Calculated properties

rhombohedral In2Ga2Al3Sb7 (No. 160) / PET-MAD-S 1.6 (machine-learned potential) / Voigt–Reuss–Hill shear modulus 24.63 GPa / modulus of elasticity (Hill average) 62.91 GPa / elastic constant C11 83.83 GPa / elastic constant C12 30.55 GPa / elastic constant C13 25.55 GPa / elastic constant C33 92.71 GPa
ilmenite-type ZnSnO3 (No. 148) / DFT-PBEsol / enthalpy of formation -1.61 eV/atom
tetragonal BaCuAlSi2 (No. 119) / HISS / minimum optical phonon frequency ω_min at the Γ point (imaginary modes negative) -32.41 cm⁻¹
hexagonal Er3CuSnS7 (No. 173), N_{S} defect, on the 2b lattice site, (x, y, z) = (1/3, 2/3, 0.82) / r2SCAN with HSE06 band edges (remark: further charges may be stable) / no. of unpaired e⁻ (charge 0) 1 / no. of unpaired e⁻ (charge -1) 0.00
tetragonal SmMnGa (No. 129) / DFT-PBEsol / enthalpy of formation -0.18 eV/atom
monoclinic Hf(SeO3)2 (No. 14) / DFT-r2SCAN / vibrational frequency with the highest IR intensity 691 cm⁻¹ / band strength A of the most intense IR absorption 2420 km/mol / total intensity of the IR-active modes 8745 km/mol / maximum polar LO phonon wavenumber 916 cm⁻¹
tetragonal AgAl3As2Se2 (No. 115), Si_{Al} defect, 1d site at (0, 0, 0.5), at the chemical potential limit giving the lowest defect formation energy / r2SCAN with HSE06 band edges (remark: further charges may be stable) / formation energy (charge +1, Fermi level at VBM) -0.54 eV / formation energy (charge -1, Fermi level at VBM) 3.39 eV
monoclinic MgCo4Ga11 (No. 10) / DFT-r2SCAN / ε_2^inter(3 eV) 23 / ε_2^inter(5 eV) 11
triclinic V6O7F5 (No. 1) / r2SCAN+U / 300 K effective density of valence-band states N_V 4.9e+19 cm⁻³ / E(VB) − E(VB−1) in the spin channel of the valence-band maximum 0.15 eV / magnitude of the VBM offset between spin channels 2.51 eV
rhombohedral La3Pt8Al (No. 160) / DFT-r2SCAN / D(E_F) 0.62 per eV per atom
tetragonal CaAgIn (No. 139) / PET-OMat-S (machine-learned potential) / minimum optical phonon frequency ω_min at the Γ point (imaginary modes negative) 61.87 cm⁻¹
monoclinic Li2NiO3 (No. 12), mobile electrons / r2SCAN+U+SOC / peak thermoelectric power factor per relaxation time at room temperature 13 ×10¹⁰ W/(m K² s) / peak thermoelectric power factor per relaxation time at 600 K 36 ×10¹⁰ W/(m K² s) / peak thermoelectric power factor per relaxation time at 900 K 47 ×10¹⁰ W/(m K² s)
orthorhombic NiIr5 (No. 38) / DFT-r2SCAN / C44 182 GPa / C55 80.4 GPa / C66 103 GPa
AcH(CN2) (Cmcm) / DFT-r2SCAN / enthalpy of formation -0.88 eV/atom
C10H7BF2N2O2 (P-1) / r2SCAN+rVV10 / C11 21.7 GPa / C12 13.2 GPa / C13 13.1 GPa / C22 13.3 GPa / C23 11.6 GPa / C33 25.5 GPa
Ni2Si (P-62m) / DFT-r2SCAN / ε_2^inter(3 eV) 9.2 / ε_2^inter(5 eV) 8.9